Calculated properties

1. KAg2PuCl6 [R-3, #148]: r2SCAN+U energy above the convex hull 45 meV atom⁻¹, mass density 4.04 g/cc
2. CsMg4Sb2As [P4/mmm]: r2SCAN+rVV10 density of states effective mass for electrons 0.31 mₑ, 300 K effective density of conduction-band states N_C 4.4e+18 per cm³, energy separation between the two lowest conduction bands 0.30 eV, effective mass of a hole (m*_h) 0.81 mₑ, valence-band density-of-states effective mass 3.5 mₑ, valence band effective density of states N_v at 300 K 1.6e+20 per cm³
3. C9H12N2O3S [P-1, #2]: r2SCAN+rVV10 electron effective mass m* 7.60 mₑ
4. pyrite-type palladium disulfide [Pa-3, #205]: TPSS (remark: doubtful: it includes the strain energy of another functional's geometry) E_form -0.13 eV/atom; vs experimental value: PdS2 (Pbca): formation enthalpy = -81.2 kJ/mol (298 K)
5. Cs2Sn2Cl5I [Amm2], -1% biaxial strain in the (001) plane: r2SCAN meta-GGA lowest zone-center optical phonon frequency (negative if imaginary) -45.96 cm⁻¹
6. Sr2Ge3S8 [C2/m, #12]: DFT (PBEsol) cell volume per atom 22.7 Å³/atom
7. Ta3Fe2Ru [P4/mmm]: r2SCAN meta-GGA electric field gradient V_zz at Fe 1.03 ×10²¹ V/m², EFG asymmetry (Fe) 0.00, electric field gradient V_zz at Ru -1.19 ×10²¹ V/m², EFG asymmetry (Ru) 0.00, abs(C_Q) for Ru 13.3 MHz, highest Ru NQR frequency 3.98 MHz
8. chalcopyrite zinc germanium phosphide [I-42d, #122], valence-band holes: r2SCAN + SOC maximum PF/τ at 300 K with a Seebeck coefficient of at least 100 μV/K in magnitude 14 ×10¹⁰ W/(m K² s)
9. Y2O2Te [I4/mmm], interstitial H: the study of a defect in HSE06 (with r2SCAN+rVV10's lattice and size correction) donor ionisation energy E_C − E_D calculated with HSE06 1.16 eV, E_A − E_VBM of the defect (HSE06) 0.49 eV, HSE06 energy separation between the deepest defect level and the nearest band edge 0.49 eV, HSE06 defect formation energy of interstitial hydrogen in the +1 charge state (Fermi level at the VBM, H2 gas reservoir) 1.30 eV
10. K3Na2InO4 [P2_1/c, #14]: HSE06 hybrid DFT calculated energy gap 3.56 eV
11. NdCuO3 [Pm-3m, #221]: PBEsol+SOC D(E) averaged from about 0.2 eV below to about 0.2 eV above E_F 1.275 states/eV per atom, largest atomic spin magnetic moment 2.792 μB, largest orbital moment magnitude on any atom 2.573 μB
12. Fr2KRhF6 [Fm-3m, #225]: r2SCAN meta-GGA energy above the convex hull 0.0 meV atom⁻¹, mass density 6.08 g/cc, SOC-corrected formation energy -2.629 eV/atom
13. La5CuS8 [I-4, #82]: r2SCAN shifted to the HSE06 gap static refractive index n(0) 2.60, ε_∞ 6.78, RI at 589 nm 2.79, long-wavelength Δn 0.032, birefringence (λ = 589 nm) 0.061, energy at which direct absorption first reaches 1 per micrometre 2.58 eV
14. Zr/N-terminated diamond(111): r2SCAN meta-GGA specific interfacial energy 0.78 J/m²
15. LiPrO2 [P21/c], at 300 K: r2SCAN meta-GGA upper cut-off frequency enclosing 50% of the integrated spectral thermal conductivity κ(ω) 53 cm⁻¹, upper cut-off frequency enclosing 90% of the integrated spectral thermal conductivity κ(ω) 291 cm⁻¹
16. Ba3InSe4Br [I4/mcm, #140], Ba-on-In antisite: r2SCAN+rVV10 with HSE06 band edges N_unpaired (q = +3) 0.00, N_unpaired (q = +1) 0.00, N_unpaired (q = 0) 1, N_unpaired (q = -1) 0.00
17. Sn8Si4TeSe5S10 [P1]: HSE06, on the structure from r2SCAN+rVV10 high-frequency dielectric constant (HSE06) 7.84
18. Rh2ZnGe [Fm-3m, #225]: r2SCAN meta-GGA surface energy for the energetically favored orientation and termination 1.21 J/m², work function of the most stable termination of the lowest-energy surface 4.92 eV
19. Mn4Co5Ga [R-3m], double counting: fixed, bands: pbesol, kelvin: 600: PBEsol+DMFT at 600 K with a fixed double counting, paramagnetic E_g (DMFT, paramagnetic) 0.0 eV, maximum persistent local magnetic moment along one axis in the paramagnetic state (DMFT) 3.37 μB, largest instantaneous local magnetic moment along one axis from DMFT 3.57 μB
20. Bi2CdS4 [C2/m, #12]: r2SCAN+rVV10 energy separation between the two highest valence bands 0.05 eV
21. MgAg5Ga2 [I4/mmm]: r2SCAN meta-GGA cell volume per atom 17.1 Å³/atom
22. CoSe [P-3m1]: r2SCAN+rVV10 density of states effective mass for electrons 2.8 mₑ, 300 K effective density of conduction-band states N_C 1.2e+20 per cm³, energy of the next same-spin conduction band above the lowest conduction band 0.05 eV, effective mass of a hole (m*_h) 4.7 mₑ, valence-band density-of-states effective mass 8.8 mₑ, valence band effective density of states N_v at 300 K 6.5e+20 per cm³
23. Sc5MnCu4(1 1 0) slab [P4/mmm, #123], film 6.7 angstroms in thickness: HSE06 hybrid DFT D(E) averaged from about 0.2 eV below to about 0.2 eV above E_F 0.638 states/eV per atom, largest atomic spin magnetic moment 4.129 μB
24. TmCuTe2 [P3m1, #156], temperature: 300, grain: 20: Boltzmann equation in PET-OMat, on a structure that the potential relaxed and DFT didn't mean phonon thermal conductivity κ_ph at 300 K from the Peierls-Boltzmann equation with a learned interatomic potential 2.29 W/(m·K), highest principal lattice thermal conductivity at 300 K from the Peierls–Boltzmann equation with a machine-learned force field 2.39 W/(m·K), lattice contribution to the thermal conductivity at 300 K, minimized over direction (Boltzmann equation, ML interatomic potential) 2.09 W/(m·K), anisotropy factor κ_lat(max)/κ_lat(min) at T = 300 K from the BTE with MLIP force constants 1.15, MLIP-BTE average κ_lat at 300 K with no isotope scattering 2.30 W/(m·K), average phonon linewidth-to-frequency ratio at 300 K from the Boltzmann transport equation with a machine-learned interatomic potential 3.50 %
25. PbAlO(BO3) [Pnma, #62]: HSE06 hybrid DFT calculated energy gap 4.05 eV
26. Ba2Mg2Sb3 [C2/m, #12], electron transport: HSE06 + SOC maximum power factor divided by relaxation time at 300 K 7.6 ×10¹⁰ W/(m K² s), maximum power factor divided by relaxation time at 600 K 13 ×10¹⁰ W/(m K² s), maximum power factor divided by relaxation time at 900 K 15 ×10¹⁰ W/(m K² s)
27. KVP2O7 [P21/c]: r2SCAN+U elastic constant C11 82.0 GPa, elastic constant C12 32.4 GPa, elastic constant C13 25.0 GPa, elastic constant C22 120 GPa, elastic constant C23 25.8 GPa, elastic constant C33 153 GPa
28. delafossite copper gallium oxide, +0.75% strain applied along the [11-20] axis: r2SCAN meta-GGA electron effective mass m* 0.48 mₑ
29. Cs3LaBi2S6 [C2/m, #12]: HSE06 hybrid DFT calculated energy gap 2.86 eV
30. ThC (thorium monocarbide) [P-62m, #189]: r2SCAN meta-GGA E_form -0.08 eV/atom; vs experimental value: ThC (Fm-3m): formation enthalpy = -125.6 kJ/mol (298 K)
31. Cs3MgH5(1 1 0) slab [I4/mcm, #140], terminated by half a layer of Cs2H2, with Cs beneath, from the bulk band edges: r2SCAN meta-GGA surface electron affinity 0.32 eV
32. SrYCuSe2S [Cmcm, #63]: r2SCAN meta-GGA B_0 58 GPa